Calculated properties

| Compound | Space group | Functional | Remark | Result |
|---|---|---|---|---|
| Na2O2 | Cmce, no. 64 | DFT (PBE) | - | cell volume V 215.7 Å³; number of atoms in the cell 16 |
| Ba5PdPbSi | Fmmm, no. 69 | r2SCAN meta-GGA | - | cell volume V 2513 Å³; number of formula units Z 8 |
| Fe3Al | Immm | r2SCAN meta-GGA | doubtful: it relaxed to a cell whose proportions differ from the given one's by over 8% | cell volume V 97.04 Å³; number of formula units Z 2 |
| LaYAl2 | P4/mmm | r2SCAN meta-GGA | - | cell volume V (4 atoms) 102.0 Å³ |
| NbNi2Al8 | Immm, no. 71 | r2SCAN meta-GGA | - | cell volume V (Z = 2) 324.7 Å³; volume per atom 14.76 Å³ |
| BaPbMnZn2As2O2 | I4mm, no. 107 | SevenNet-0 (machine-learned potential) | - | cell volume V 350.6 Å³; number of formula units Z 2; volume per atom 19.48 Å³ |
| CaCN2 | C2/m, no. 12 | PET-OMAD-S (machine-learned potential) | - | cell volume V (8 atoms) 114.1 Å³; volume per atom 14.27 Å³ |
| FeAg2 | Pnma, no. 62 | MACE-MPA-0 (machine-learned potential) | - | cell volume V (12 atoms) 195.1 Å³ |
| Y4Sb3Se | Pmm2, no. 25 | PET-OMat-S (machine-learned potential) | - | cell volume V 235.0 Å³; number of formula units Z 1 |
| CsNa2BO3 | Pmmn, no. 59 | DFT (PBE) | - | cell volume V 210.5 Å³; number of formula units Z 2; volume per atom 15.03 Å³ |
| Ta24W7Co | Fmmm | r2SCAN meta-GGA | - | cell volume V 2213 Å³; number of formula units Z 4 |
| KZnSbS3 | P21/m, no. 11 | r2SCAN+rVV10 | - | cell volume V 317.3 Å³; number of atoms in the cell 12; volume per atom 26.44 Å³ |
| Ra2Cr2OSe2F2 | I4/mmm | r2SCAN meta-GGA | - | cell volume V (18 atoms) 367.7 Å³ |
| 8H-ZnS | P63mc, no. 186 | PET-OMAD-S (machine-learned potential) | - | cell volume V (16 atoms) 307.6 Å³ |
| NaAg4Cl5 | P-1, no. 2 | GFN1-xTB (tight binding) | - | cell volume V 207.3 Å³; number of formula units Z 1; volume per atom 20.73 Å³ |
| Na2AcBiSe4 | P2/m, no. 10 | r2SCAN meta-GGA | - | cell volume V (8 atoms) 230.2 Å³; volume per atom 28.78 Å³ |